Calculated properties

| Crystal | Method | Remark | Static dielectric constant |
|---|---|---|---|
| non-crystalline HfO₂-TiO₂ (41 mol% TiO₂, balance HfO₂) | r²SCAN | a learned potential made the glass | 21.477 |
| non-crystalline SiO₂-CaO-Y₂O₃ (23.4 mol% CaO and 6.4 mol% Y₂O₃, balance SiO₂) | r²SCAN | a learned potential made the glass | 6.916 |
| non-crystalline SiO₂-B₂O₃-ZnO-P₂O₅ (14.4 mol% B₂O₃, 14.4 mol% ZnO and 5.4 mol% P₂O₅, balance SiO₂) | r²SCAN | a learned potential made the glass | 4.544 |
| non-crystalline Al₂O₃-HfO₂-La₂O₃-SiO₂ (38.5 mol% HfO₂, 15.4 mol% La₂O₃ and 7.7 mol% SiO₂, balance Al₂O₃) | r²SCAN | a learned potential made the glass | 13.596 |
| amorphous In58Ga42 oxide | r²SCAN | a learned potential made the glass | 14.2 |
| non-crystalline Al₀.₄Y₀.₂₁Si₀.₂Hf₀.₁₉O₁.₃₆N₀.₂₂ | r²SCAN | a learned potential made the glass | 12.613 |
| non-crystalline Al₂O₃-HfO₂-La₂O₃-ZrO₂ (27.9 mol% HfO₂, 25 mol% ZrO₂ and 13.2 mol% La₂O₃, balance Al₂O₃) | r²SCAN | a learned potential made the glass | 17.211 |
| amorphous Si37Al33La30 oxide | r²SCAN | a learned potential made the glass | 11.426 |
| non-crystalline Zr₀.₃₉Hf₀.₃₇La₀.₂₄O₁.₁₇N₀.₄₈ | r²SCAN | a learned potential made the glass | 28.164 |
| non-crystalline Ta₂O₅-doped HfO₂ (4.2 mol% Ta₂O₅) | r²SCAN | a learned potential made the glass | 21.042 |
| amorphous Si50Al32Li18 oxide | r²SCAN | a learned potential made the glass | 5.156 |
| amorphous Zn70Mg25In5 oxide | r²SCAN | a learned potential made the glass | 11.479 |